First-principles data

Task: estimate the r2SCAN result for a (10-12) slab of KBa₂SrRu₂O₉ [No. 194].
Answer: surface energy 0.74 J/m²

Q: What does r2SCAN give for a (111) slab of orthorhombic CaGe₂O₅?
A: The surface energy is 1.27 J/m².

Task: estimate the PBEsol result for the (100) surface of MgPb2SSe2 [Imm2] (6.1 Å film).
Answer: surface energy 0.73 J/m²

Task: estimate the r2SCAN result for a (11-1) slab of Sr₁₇Cu₁₈ZnP₁₈ [No. 5].
Answer: surface energy 1.00 J/m²

Task: estimate the r2SCAN result for a (101) slab of Ba₂Si₅N₈ [No. 31] (remark: perhaps lowered by a distortion).
Answer: surface energy 1.78 J/m²

Q: What does r2SCAN give for the (0001) surface of Li3LaAs2 [P-3m1]?
A: The surface energy is 0.58 J/m².

Q: What does PET-MAD-S 1.6 (machine-learned potential) give for a (110) slab of Ti₂WAl [No. 123] (11.4 Å film)?
A: The surface energy is 2.35 J/m².

Q: What does r2SCAN+rVV10 give for a (102) slab of MnGe₂Se₄ [No. 11] (remark: perhaps lowered by a distortion)?
A: The surface energy is 0.27 J/m².

Task: estimate the r2SCAN result for the (10-11) surface of ZnSc3N2 [P63/mmc].
Answer: surface energy 1.39 J/m²

Task: estimate the r2SCAN result for a (21-31) slab of BaPd₃Au₂ [No. 191].
Answer: surface energy 1.13 J/m²

Task: estimate the r2SCAN result for a (101) slab of LaV₃O₉ [No. 11].
Answer: surface energy 0.53 J/m²

Task: estimate the r2SCAN result for the (001) surface of Ir3GeSi2 [Pnma].
Answer: surface energy 2.06 J/m²